Computed values

We ran GGA-PBEsol on YGaP2 [P-4m2] and found that its volume of the unit cell is 100.1 Å³, its number of atoms in the cell is 4 and its volume per atom is 25.03 Å³. When Ca2AuZn3 [R-3m] is calculated with r²SCAN, the volume of the unit cell (hexagonal axes, Z = 3) is 355.4 Å³.